DFT results

r2SCAN with HSE06 band edges predicts that a S-on-Cd antisite defect in orthorhombic CdZnS2 (space group Pmc21, #26) (remark: further charges may be stable) has a transition level above valence band (+2/+1) of 0.03 eV, a transition level below conduction band (+2/+1) of 2.59 eV, a transition level above valence band (+1/0) of 0.74 eV, a transition level below conduction band (+1/0) of 1.88 eV, a transition level above valence band (0/-2) of 1.82 eV and a transition level below conduction band (0/-2) of 0.79 eV.
HSE gives Y3SiC (space group Pm-3m) a density of states within about 0.2 eV of the Fermi level of 0.355 states/eV per atom.
PET-OMat-S (machine-learned potential) gives tetragonal Al3PAs2 (space group I-4m2, #119) (at 3 GPa) a volume of 22 Å³ per atom.
r2SCAN+rVV10 gives orthorhombic TlAuBr3 (space group Cmc21, #36) a reflectance (450 nm) of 16 %, a reflectance (550 nm) of 20 %, a reflectance (633 nm) of 21 % and a reflectance (650 nm) of 22 %.
r2SCAN shifted to the HSE06 gap gives pyrochlore Ho2Sn2O7 (remark: 4f levels left out) a refractive index at long wavelengths of 1.94, an electronic permittivity of 3.76, a refractive index at 589 nm of 1.97, a Abbe number of 43, an onset of direct absorption at 1 per μm of 5.15 eV and a computed onset above band gap of 0.62 eV.
r2SCAN+rVV10 gives monoclinic Hg3TeSe2 (space group Cc, #9) a shear modulus of 13 GPa and a Young's modulus of 35 GPa.
r²SCAN gives monoclinic YSnF7(100) surface (space group P21, #4) (outermost layer F, subsurface F and F) a filled surface states above valence top of 1.09 eV and a tensile surface stress averaged over directions of 1.5 N/m.
r2SCAN+U gives orthorhombic MgCr2O2(PO4)2 (space group Fddd, #70) a computed whole band gap of the insulating spin of 3.91 eV.
r²SCAN gives tetragonal ZrTi2InN (space group P4/mmm, #123) an electrons per atom (filled shells, Zr 4d) of 3.1, a band centre from the Fermi level (filled shells, Zr 4d) of -2.35 eV, an electrons per atom (filled shells, Ti 3d) of 2.7, a band centre from the Fermi level (filled shells, Ti 3d) of -1.95 eV, an electrons per atom (filled shells, In 5s) of 1.1 and a band centre from the Fermi level (filled shells, In 5s) of -6.65 eV.
r2SCAN+rVV10 predicts that Ba2ScHfSe6 (space group Fm-3m) has an absorption of a small sphere in water (400 to 700 nm) of 7.0 μm²/μm³ and an absorption of a small sphere in water (700 to 1350 nm) of 1.8 μm²/μm³.
r2SCAN+U predicts that Na2Mn(AsO4)(CO3) (space group P21/m) has an electron density of states mass of 3.0 m_e, an effective density of conduction states at 300 K of 1.3e+20 per cm³, a distance to the next conduction band of its spin of 0.28 eV, a distance to the conduction bottom of the other spin of 2.31 eV, a hole mass of 4.9 m_e and a hole density of states mass of 6.9 m_e.
Meep, on r2SCAN+rVV10 with the gap of HSE06 gives rhombohedral NaBS2 (space group R-3c, #167) an efficiency of a flat lens's zone at 532 nm of 36 %.
r2SCAN+rVV10 gives TiOS (space group P21/m) a volume of 16 Å³ per atom.
r²SCAN gives orthorhombic CsTlSO4 (space group Cmcm, #63) an electron mass (along c) of 0.34 m_e, an electron mass (along a) of 0.79 m_e and an electron mass (along b) of 1.1 m_e.
r²SCAN gives triclinic Y13Co2 (space group P-1, #2) an electrons outside the atoms per formula unit of 0.74.
r2SCAN+U gives HfSnO4 (space group Cmmm) a lattice thermal conductivity along a at 300 K by the Boltzmann equation in r2SCAN+U of 27.13 W/(m K), a lattice thermal conductivity along b at 300 K by the Boltzmann equation in r2SCAN+U of 25.41 W/(m K), a lattice thermal conductivity along c at 300 K by the Boltzmann equation in r2SCAN+U of 46.77 W/(m K), a lattice thermal conductivity in its best direction at 300 K by the Boltzmann equation in r2SCAN+U of 46.77 W/(m K), a free path beyond which half of the heat is carried at 300 K by the Boltzmann equation in r2SCAN+U of 75.7 nm and a mean lattice thermal conductivity with one isotope of each element at 300 K by the Boltzmann equation in r2SCAN+U of 33.73 W/(m K).
HSE predicts that tetragonal Pt5PdCu4(110) surface (space group P4/mmm, #123) (3.9 Å film) has a computed band gap of 0.0 eV.
r2SCAN+rVV10 predicts that monoclinic Cs3NaNp2S6 (space group C2/m, #12) has a field gradient Vzz (Na) of 0.44 ×10²¹ V/m², a field gradient's asymmetry (Na) of 0.46, a quadrupole coupling size (Na) of 1.09 MHz and a highest NQR line (Na) of 0.567 MHz.
r2SCAN+U predicts that trigonal Ba3Fe2GaO9 (space group P-3m1, #164) has a mean Bader charge (Ba) of 1.59 e, a mean Bader charge (Fe) of 1.94 e, a mean Bader charge (Ga) of 1.97 e and a mean Bader charge (O) of -1.18 e.
HSE12s gives FeNiAl2 (space group P4/mmm) a volume of 11 Å³ per atom.
GGA-PBEsol predicts that Ta3ZrVN5 (space group P3m1) has a bulk modulus of 325 GPa.
HSE predicts that a neutral K-on-Sn antisite defect (6-fold site) in rhombohedral KNaSn2Cl6 (space group R3, #146) (30-atom cell) has a computed widest gap near the Fermi level of 2.612 eV and a computed gap between filled and empty levels of 0.000 eV.
r2SCAN+rVV10 with HSE06 band edges gives a bilayer with GaS on top of SnSb2Te4 an electron barrier from the lower sheet into the upper of 0.920 eV.
PBEsol+DMFT at 600 K gives orthorhombic Li5Mn7O16 (space group Pnnm, #58) a magnetic ions' share of the states at the poorer edge of the gap by DMFT, taken as 0 if there is no gap or a wide band sets it of 31 %.